{"compound": "AgFeSe2", "space_group": "Pna21", "method": "r²SCAN+rVV10", "cell volume V (Z = 4) [Å³]": 378.7}
{"compound": "CaAsO3", "space_group": "R-3", "method": "PBEsol", "cell volume V (hexagonal axes, Z = 6) [Å³]": 345.4}
{"compound": "SnPbSi2O8", "space_group": "P2/m", "method": "PBEsol", "cell volume V (12 atoms) [Å³]": 124.2}
{"compound": "AuPd2Zn", "space_group": "P4/mmm", "method": "PBEsol", "cell volume V (Z = 1) [Å³]": 59.59}